a dielectric-dependent hybrid+SOC run on interface of BaSnO3 with BiLuO3 (substrate: LaYO3(001)) finished: band offset VBM(BaSnO3) − VBM(BiLuO3) = -0.805 eV, theoretical band gap of BaSnO3 = 2.45 eV, theoretical band gap of BiLuO3 = 3.57 eV
a dielectric-dependent hybrid+SOC run on BiScO3/LaAl0.5In0.5O3 on PrScO3(001) finished: band offset VBM(BiScO3) − VBM(LaAl0.5In0.5O3) = 1.052 eV, theoretical band gap of BiScO3 = 3.480 eV, theoretical band gap of LaAl0.5In0.5O3 = 6.033 eV
a dielectric-dependent hybrid+SOC run on interface of Sr0.5Pb0.5Hf0.25Ti0.75O3 with KTaO3 (substrate: KTaO3(001)) finished: band offset VBM(Sr0.5Pb0.5Hf0.25Ti0.75O3) − VBM(KTaO3) = 1.076 eV, theoretical band gap of Sr0.5Pb0.5Hf0.25Ti0.75O3 = 2.669 eV, theoretical band gap of KTaO3 = 3.775 eV
a dielectric-dependent hybrid+SOC run on interface of AgTa0.75Sb0.25O3 with KNb0.25Sb0.75O3 (substrate: KNb0.25Sb0.75O3(001)) finished: band offset VBM(AgTa0.75Sb0.25O3) − VBM(KNb0.25Sb0.75O3) = 0.799 eV, theoretical band gap of AgTa0.75Sb0.25O3 = 3.348 eV, theoretical band gap of KNb0.25Sb0.75O3 = 3.201 eV
HSE06+SOC run on In0.0625Al0.6875Ga0.25N/AlN on AlN(0001) (remark: this method failed a lab check: barrier for holes) finished: band offset VBM(In0.0625Al0.6875Ga0.25N) − VBM(AlN) = 0.477 eV
a dielectric-dependent hybrid+SOC run on interface of β-Ga2O3 with β-Al0.25Ga1.75O3 (substrate: β-Al0.75Ga1.25O3(−201)) (remark: this method failed a lab check: barrier for holes) finished: band offset VBM(β-Ga2O3) − VBM(β-Al0.25Ga1.75O3) = 0.034 eV
a dielectric-dependent hybrid+SOC run on interface of SrTiO3 with KTaO3 (substrate: SrTiO3(001)) finished: band offset VBM(SrTiO3) − VBM(KTaO3) = 0.529 eV, theoretical band gap of SrTiO3 = 3.45 eV, theoretical band gap of KTaO3 = 3.85 eV
HSE06+SOC run on interface of Zn0.375Mg0.625S with Ge (substrate: Ge(110)) finished: band offset VBM(Zn0.375Mg0.625S) − VBM(Ge) = -2.725 eV, theoretical band gap of Zn0.375Mg0.625S = 3.757 eV, theoretical band gap of Ge = 0.716 eV
a dielectric-dependent hybrid+SOC run on interface of BiLuO3 with Ba0.5Pb0.5ZrO3 (substrate: Ba0.5Pb0.5ZrO3(001)) finished: band offset VBM(BiLuO3) − VBM(Ba0.5Pb0.5ZrO3) = 0.366 eV, theoretical band gap of BiLuO3 = 3.556 eV, theoretical band gap of Ba0.5Pb0.5ZrO3 = 4.388 eV
a dielectric-dependent hybrid+SOC run on interface of Ba0.5Pb0.5Hf0.25Sn0.75O3 with Sr0.5Pb0.5Sn0.75Ti0.25O3 (substrate: Sr0.5Pb0.5Sn0.75Ti0.25O3(001)) finished: band offset VBM(Ba0.5Pb0.5Hf0.25Sn0.75O3) − VBM(Sr0.5Pb0.5Sn0.75Ti0.25O3) = -0.389 eV, theoretical band gap of Ba0.5Pb0.5Hf0.25Sn0.75O3 = 4.287 eV, theoretical band gap of Sr0.5Pb0.5Sn0.75Ti0.25O3 = 3.965 eV
a dielectric-dependent hybrid+SOC run on interface of Ca0.5Pb0.5TiO3 with YScO3 (substrate: KTaO3(001)) finished: band offset VBM(Ca0.5Pb0.5TiO3) − VBM(YScO3) = 1.270 eV, theoretical band gap of Ca0.5Pb0.5TiO3 = 2.352 eV, theoretical band gap of YScO3 = 6.529 eV
a dielectric-dependent hybrid+SOC run on interface of PbHfO3 with KTaO3 (substrate: BiSc0.25In0.75O3(001)) finished: band offset VBM(PbHfO3) − VBM(KTaO3) = 0.728 eV, theoretical band gap of PbHfO3 = 3.563 eV, theoretical band gap of KTaO3 = 3.592 eV